monoclinic Ca₃Ge₂As₄ (P2₁/c); HSE06 hybrid DFT; undoped thermopower S at 600 K with relaxation time inversely proportional to the DOS: 556 uV/K; undoped thermopower S at 900 K with relaxation time inversely proportional to the DOS: 273 uV/K